DFT results

Mg$_3$CaBa$_2$ (P4/mmm, #123); r²SCAN; ρλ along the worst axis: 23.7 ×10⁻¹⁶ Ω m²
Ba2RhPt3As4 (P-4m2); r²SCAN; ρλ along the worst axis: 87.6 ×10⁻¹⁶ Ω m²
ZnCo$_2$Y$_2$ (Immm, #71); r²SCAN; ρλ along the worst axis: 20.2 ×10⁻¹⁶ Ω m²; degree of transport spin polarisation: 49 %
Ag$_3$Sr$_2$Ge (Pmm2, #25); r²SCAN; ρλ along the worst axis: 25.0 ×10⁻¹⁶ Ω m²
Rh3Au2In8 (Cmmm); r²SCAN; ρλ along the worst axis: 17.4 ×10⁻¹⁶ Ω m²
Au$_3$CaGe$_2$ (C2/m, #12); r²SCAN; ρλ along the worst axis: 25.3 ×10⁻¹⁶ Ω m²
Y$_3$GeTe$_2$ (C2/c, #15); r2SCAN+rVV10; ρλ along the worst axis: 30.2 ×10⁻¹⁶ Ω m²
La$_3$PSe$_2$ (Immm, #71); r2SCAN+rVV10; ρλ along the worst axis: 21.1 ×10⁻¹⁶ Ω m²
Sc$_3$SiC$_3$ (Cmcm, #63); r²SCAN; ρλ along the worst axis: 74.2 ×10⁻¹⁶ Ω m²
Cu$_4$Ca$_2$Si$_3$P (P4mm, #99); r²SCAN; ρλ along the worst axis: 20.2 ×10⁻¹⁶ Ω m²
Sn$_4$La$_{10}$N$_3$ (I4/mmm, #139); r²SCAN; ρλ along the worst axis: 57.1 ×10⁻¹⁶ Ω m²
In$_3$PtIr$_2$Mg$_3$ (P-62m, #189); r²SCAN; ρλ along the worst axis: 18.4 ×10⁻¹⁶ Ω m²
Pt$_3$TaY$_2$Si$_4$ (P-4m2, #115); r²SCAN; ρλ along the worst axis: 62.4 ×10⁻¹⁶ Ω m²
SnNi$_9$Sc$_2$ (P4/mmm, #123); r²SCAN; ρλ along the worst axis: 25.3 ×10⁻¹⁶ Ω m²; degree of transport spin polarisation: 5 %
SrPd4In6 (I-42m); r²SCAN; ρλ along the worst axis: 20.4 ×10⁻¹⁶ Ω m²
RhIr2Te6 (C2/m); r²SCAN; ρλ along the worst axis: 120 ×10⁻¹⁶ Ω m²
Zr12TiIn3 (P4/mmm); r²SCAN; ρλ along the worst axis: 26.0 ×10⁻¹⁶ Ω m²
Ti3C2O (C2/m); r²SCAN; ρλ along the worst axis: 14.4 ×10⁻¹⁶ Ω m²
MnTi$_3$C$_2$As$_2$ (P3m1, #156); r²SCAN; ρλ along the worst axis: 18.1 ×10⁻¹⁶ Ω m²; degree of transport spin polarisation: -5 %
AlNi$_9$Sc$_2$ (P4/mmm, #123); r²SCAN; ρλ along the worst axis: 19.9 ×10⁻¹⁶ Ω m²; degree of transport spin polarisation: -2 %
CrPt9Al2 (P4/mmm); r²SCAN; ρλ along the worst axis: 20.3 ×10⁻¹⁶ Ω m²
Ga$_3$IrBa$_2$ (P6$_3$/mmc, #194); r²SCAN; ρλ along the worst axis: 25.6 ×10⁻¹⁶ Ω m²
ZnNi$_6$Ta (P4/mmm, #123); r²SCAN; ρλ along the worst axis: 25.9 ×10⁻¹⁶ Ω m²; degree of transport spin polarisation: 0.0 %
Pd$_5$Ni$_2$La$_5$ (C2/m, #12); r²SCAN; ρλ along the worst axis: 26.1 ×10⁻¹⁶ Ω m²
CdTm$_2$Ge$_2$ (P4/mbm, #127); r²SCAN; ρλ along the worst axis: 37.6 ×10⁻¹⁶ Ω m²
Ag$_2$CuPt (Pmm2, #25); r²SCAN; ρλ along the worst axis: 14.6 ×10⁻¹⁶ Ω m²
Pd2Si (Pnma); r²SCAN; ρλ along the worst axis: 29.8 ×10⁻¹⁶ Ω m²
AlNi$_{12}$Ti$_3$ (P4/mmm, #123); r²SCAN; ρλ along the worst axis: 40.6 ×10⁻¹⁶ Ω m²; degree of transport spin polarisation: 4 %
Al$_2$NiTa$_6$ (P-62m, #189); r²SCAN; ρλ along the worst axis: 65.8 ×10⁻¹⁶ Ω m²
Mg$_5$La$_2$Ca (I4/mmm, #139); r²SCAN; ρλ along the worst axis: 28.7 ×10⁻¹⁶ Ω m²; degree of transport spin polarisation: -4 %
SnAgTe$_2$ (R-3m, #166); r2SCAN+rVV10; ρλ along the worst axis: 24.8 ×10⁻¹⁶ Ω m²
SrAu4Ga2Al (R-3m); r²SCAN; ρλ along the worst axis: 49.8 ×10⁻¹⁶ Ω m²